DFT results

According to r2SCAN+rVV10, Bi6AgS9 (C2/m) has a band centre from the Fermi level (filled shells, S 3p) of -3.92 eV.
At the r2SCAN+rVV10 level, Y4InAsTe2 (P2/m) shows a band centre from the Fermi level (filled shells, As 4s) of -11.04 eV, an electrons per atom (filled shells, As 4p) of 4.0, a band centre from the Fermi level (filled shells, As 4p) of -2.95 eV, an electrons per atom (filled shells, Te 5s) of 1.6, a band centre from the Fermi level (filled shells, Te 5s) of -12.28 eV and an electrons per atom (filled shells, Te 5p) of 4.5.
At the r2SCAN+rVV10 level, CuCeKTe4 (P4/nmm) shows a band centre from the Fermi level (filled shells, Cu 3d) of -2.21 eV, an electrons per atom (filled shells, Te 5s) of 1.8, a band centre from the Fermi level (filled shells, Te 5s) of -11.24 eV, an electrons per atom (filled shells, Te 5p) of 4.5 and a band centre from the Fermi level (filled shells, Te 5p) of -2.87 eV.
At the r²SCAN level, Sc4Ti2Ge3C3 (C2/c) shows a band centre from the Fermi level (filled shells, Ge 4p) of -2.66 eV, an electrons per atom (filled shells, C 2p) of 3.4 and a band centre from the Fermi level (filled shells, C 2p) of -2.67 eV.
At the r²SCAN level, PtLa4S7 (C2/m) shows a band centre from the Fermi level (filled shells, S 3p) of -2.24 eV.
At the r2SCAN+rVV10 level, La4As3S (Cmmm) shows a band centre from the Fermi level (filled shells, As 4p) of -2.37 eV, an electrons per atom (filled shells, S 3p) of 4.6 and a band centre from the Fermi level (filled shells, S 3p) of -4.25 eV.
According to r²SCAN, NiCu2SiS4 (Fmm2) has a band centre from the Fermi level (filled shells, S 3p) of -4.48 eV.